Simulation summary

Q: What does hybrid DFT (HSE06) give for SrPtAuZn (space group No. 160)?
A: The volume of the unit cell (hexagonal axes) is 275.5 Å³ and the number of atoms in the cell is 12.

Q: What does DFT (r2SCAN) give for PrCu2Ge2 (space group No. 139)?
A: The volume of the unit cell is 176.6 Å³ and the number of atoms in the cell is 10.